When half-Heusler TiPdSn in F-43m (at 300 K) is calculated with r²SCAN, the frequency below which phonons contribute 50% of κ$_L$ is 59 1/cm and the frequency below which phonons contribute 90% of κ$_L$ is 116 1/cm.
We ran r²SCAN on intermetallic ErNiGa in Pnma, No. 62 and found that its elastic tensor component C$_{44}$ is 46.3 GPa, its elastic tensor component C$_{55}$ is 14.5 GPa and its elastic tensor component C$_{66}$ is 31.2 GPa.
We ran r²SCAN on intermetallic CaPd$_2$Zn$_3$ in P6/mmm, No. 191 and found that its real part of the relative permittivity at 633 nm is -15 and its ε″(633 nm) is 9.4.
When Sr$_2$MgZn$_3$Si$_4$ (strontium magnesium zinc silicide) in P-4m2, No. 115 is calculated with r²SCAN, the 400–700 nm absorption cross section per volume of a sphere in water in the small-particle limit is 10 μm²/μm³ and the 700–1350 nm absorption cross section per volume of a sphere in water in the small-particle limit is 7.3 μm²/μm³.
When yttrium palladium borocarbide (YPd$_2$B$_2$C) in I4/mmm, No. 139 is calculated with r²SCAN, the Im ε$_{inter}$ at ħω = 3 eV is 13 and the Im ε$_{inter}$ at ħω = 5 eV is 6.8.
When NaScTi$_2$O$_6$ (sodium scandium titanium oxide) in P2$_1$/m, No. 11 is calculated with PBE0, the ε$_∞$ is 3.50, the minimum optical phonon frequency at q = 0 is 111 1/cm and the highest zone-centre phonon wavenumber with the longitudinal-optical (LO) correction is 864 1/cm.
When Ba2AuSi in R3m is calculated with AM05, the N(E) within ~0.2 eV of E$_F$ is 0.763 states/eV per atom and the ⟨v$_F$⟩ is 2.965 10⁵ m/s.
We ran HSEsol on fluorite-type iron disilicide (under biaxial strain of -1% in the (111) plane) and found that its frequency of the lowest Γ-point optical mode (negative values denote imaginary frequencies) is 303.2 1/cm.
When KTlO$_2$ (potassium thallium oxide) in R-3m, No. 166 (absolute temperature 300 K) is calculated with r²SCAN, the median heat-carrier MFP is 14 nm, the thermal-conductivity-weighted median phonon group velocity is 2.3 km/s and the median τ$_{ph}$ (heat carriers) is 6.1 ps.
We ran HISS on a CdZn$_3$Se$_2$Te$_2$(11-20) slab in P3m1, No. 156 (slab thickness = 8.4 Å) and found that its surface EA is 3.39 eV.
When electrons in Ba3(BO3)2 in R-3c is calculated with r²SCAN + SOC, the S (600 K, doping 1e+18 cm⁻³) is -625 uV/K, the S (600 K, doping 1e+19 cm⁻³) is -431 uV/K, the S (600 K, doping 1e+20 cm⁻³) is -265 uV/K and the S (600 K, doping 1e+21 cm⁻³) is -142 uV/K.
We ran r²SCAN+rVV10 on I and O on each other's sites in HIO3 in P212121 (charge: 0) (remark: ends as another defect, in which an exchanged atom lies far from the site that it was given) and found that its defect formation energy E$_{form}$ of a closely spaced antisite pair is 4.55 eV.
We ran r²SCAN on MgZrN$_2$ (magnesium zirconium nitride) in I4$_1$/amd, No. 141 and found that its distance to the convex hull is 0.0 meV/atom, its cohesive energy of the solid is 5.85 eV per atom and its mass per unit volume is 5.21 g/cm^3.
When a $\mathrm{Ga_{Hf}}$-$\mathrm{Ti_{Hf}}$ pair in hafnium zirconate (HfZrO$_4$) in Pc, No. 7 (modeled as an ordered alloy) is calculated with HSE (remark: some electrons of Ga_Hf–Ti_Hf(-4) may be the host's own; the host may rearrange around Ga_Hf–Ti_Hf(-4)), the binding energy (positive if bound) for ($\mathrm{Ga_{Hf}}$-$\mathrm{Ti_{Hf}}$)′′′′ formed from $\mathrm{Ga_{Hf}}$′′ + $\mathrm{Ti_{Hf}}$′′ is -0.26 eV.
When TiN(001) on ReB2(10−10) (rhenium diboride structure) is calculated with r²SCAN+rVV10, the interfacial cleavage energy is 2.46 J/m2, the min(W$_{sep}$, 2γ_metal) is 2.46 J/m2, the contact angle (CA) is 68 ° and the metal–substrate distance is 2.18 Å.
We ran PBEsol on HSE06 bands on conduction electrons in greenockite (cadmium monosulfide) and found that its μ$_{drift}$ (∥ a, 300 K) is 420 cm² V⁻¹ s⁻¹ and its drift mobility along the c axis at 300 K is 420 cm² V⁻¹ s⁻¹.